Simulation summary

With r2SCAN meta-GGA, we obtain for tetrasodium silicate (Na4SiO4) (P-1, #2) a root-mean-square displacement of oxygen atoms along a at 298 K of 0.099 angstrom, an rms displacement u_rms of O along [010] at T = 298 K of 0.098 angstrom and a u_rms of O along c at 298 K of 0.101 angstrom.
With r2SCAN meta-GGA, we obtain for La2CrO6 (C2/c) a root-mean-square displacement of lanthanum atoms along a at 298 K of 0.080 angstrom, an rms displacement u_rms of La along [010] at T = 298 K of 0.075 angstrom, a u_rms of La along c at 298 K of 0.074 angstrom, a root-mean-square displacement of chromium atoms along a at 298 K of 0.078 angstrom, an rms displacement u_rms of Cr along [010] at T = 298 K of 0.076 angstrom and a u_rms of Cr along c at 298 K of 0.079 angstrom.